{"compound": "K3O9Pu2Sc", "space_group": "P-3m1", "method": "DFT-r2SCAN", "net magnetic moment μ [μ_B/atom]": 0.00}
{"compound": "beta-AlF3", "method": "DFT-r2SCAN", "net magnetic moment μ [μ_B/atom]": 0.00}
{"compound": "AlAu2Y", "space_group": "P63/mmc", "method": "DFT-r2SCAN", "net magnetic moment μ [μ_B/atom]": 0.00}
{"compound": "Mg2ZnSe2S", "space_group": "P21", "method": "r2SCAN+rVV10", "net magnetic moment μ [μ_B/atom]": 0.00}
{"compound": "NaCr5Se8", "space_group": "C2/m", "method": "DFT-r2SCAN", "net magnetic moment μ [μ_B/atom]": 1.07}
{"compound": "Al2Co2Y", "space_group": "I4/mmm", "method": "DFT-r2SCAN", "net magnetic moment μ [μ_B/atom]": 0.00}
{"compound": "delta-AuSn", "space_group": "P63/mmc", "method": "rev-vdW-DF2", "net magnetic moment μ [μ_B/atom]": 0.00}
{"compound": "Cu2Ge2Sm", "space_group": "I4/mmm", "method": "PBEsol+SOC", "remark": "not the ground state", "net magnetic moment μ [μ_B/atom]": 1.12}
{"compound": "Li9SrAl3", "space_group": "C2/m", "method": "DFT-r2SCAN", "net magnetic moment μ [μ_B/atom]": 0.00}
{"compound": "Mn4P2Zr", "space_group": "P42/mnm", "method": "DFT-r2SCAN", "net magnetic moment μ [μ_B/atom]": 0.00}
{"compound": "Y3Co7B2", "space_group": "P63/mmc", "method": "DFT-r2SCAN", "net magnetic moment μ [μ_B/atom]": 0.00}
{"compound": "INpO", "space_group": "P4/nmm", "method": "r2SCAN+rVV10", "net magnetic moment μ [μ_B/atom]": 0.00}
{"compound": "C5Nb2Ta4", "space_group": "C2/m", "method": "DFT-r2SCAN", "net magnetic moment μ [μ_B/atom]": 0.00}
{"compound": "OsTe2Y6", "space_group": "P-62m", "method": "r2SCAN+rVV10", "net magnetic moment μ [μ_B/atom]": 0.00}
{"compound": "AuNb6V", "space_group": "Cmmm", "method": "DFT-r2SCAN", "net magnetic moment μ [μ_B/atom]": 0.08}
{"compound": "CuDyPb", "space_group": "F-43m", "method": "MS-B86bl", "net magnetic moment μ [μ_B/atom]": 1.62}
{"compound": "B2Fe2O5", "space_group": "P-1", "method": "DFT-r2SCAN", "remark": "in its own antiferromagnetic order", "net magnetic moment μ [μ_B/atom]": 0.00}
{"compound": "B2FeHf", "space_group": "Pnma", "method": "DFT-r2SCAN", "net magnetic moment μ [μ_B/atom]": 0.45}
{"compound": "Ba3FeUS6", "space_group": "R-3c", "method": "r2SCAN+rVV10", "net magnetic moment μ [μ_B/atom]": 0.00}
{"compound": "Rb2LiCrI6", "space_group": "P-3m1", "method": "AM05+U+SOC", "net magnetic moment μ [μ_B/atom]": 0.30}
{"compound": "Eu3Ge5", "space_group": "Cmcm", "method": "DFT-r2SCAN", "net magnetic moment μ [μ_B/atom]": 0.86}
{"compound": "Al2Ca", "space_group": "Imma", "method": "DFT-r2SCAN", "net magnetic moment μ [μ_B/atom]": 0.00}
{"compound": "La3MgO", "space_group": "Pm-3m", "method": "r2SCAN+rVV10", "net magnetic moment μ [μ_B/atom]": 0.00}
{"compound": "Co10Ge5Mn4V", "space_group": "R-3m", "method": "DFT-r2SCAN", "net magnetic moment μ [μ_B/atom]": 1.15}